Mo3Ag intermetallic (space group Pm-3m) by PBEsol => lowest optical phonon at the zone centre (negative if imaginary) 159.0 cm⁻¹, mean linear thermal expansion coefficient at 300 K 7.611 10⁻⁶/K, mean Grüneisen parameter at 300 K 2.160, heat capacity at constant pressure at 300 K 97.32 J/(mol K), entropy at 298.15 K 129.80 J/(mol K)
hcp Mg (space group P63/mmc) by PBEsol => lowest optical phonon at the zone centre (negative if imaginary) 128.8 cm⁻¹, mean linear thermal expansion coefficient at 300 K 22.91 10⁻⁶/K, thermal expansion coefficient along the c axis at 300 K 24.90 10⁻⁶/K, mean Grüneisen parameter at 300 K 1.489, heat capacity at constant pressure at 300 K 24.47 J/(mol K), entropy at 298.15 K 31.50 J/(mol K) [measured: linear thermal expansion coefficient 27.1 10⁻⁶/K (hcp, 293 to 473 K), linear thermal expansion coefficient 26 10⁻⁶/K (along c, 293 K), Grüneisen parameter 1.42, heat capacity 24.91 J/(mol K) (hcp, 298 K), standard entropy 32.67 J/(mol K) (298.15 K)]